* WS2 in R3m: PBE net spin moment 0.00 Bohr magnetons per atom
* Be3Na2O4 in C2, monoclinic: r2SCAN net spin moment 0.00 Bohr magnetons per atom
* CuRbF6 in R-3, rhombohedral: r2SCAN net spin moment 0.00 Bohr magnetons per atom
* LiNdS2 in R-3m: r2SCAN+rVV10 (remark: 4f moments left out) net spin moment 0.00 Bohr magnetons per atom
* GaMgLa in P-62m, hexagonal: r2SCAN+rVV10 net spin moment 0.00 Bohr magnetons per atom
* Mn2BrCl3 in P2_1, monoclinic: r2SCAN+U+rVV10 net spin moment 0.00 Bohr magnetons per atom
* HgCs4F4 in I4/mmm, tetragonal: r2SCAN+rVV10 net spin moment 0.00 Bohr magnetons per atom
* Mn5O10H2 in Cm, monoclinic: r2SCAN+U net spin moment 0.18 Bohr magnetons per atom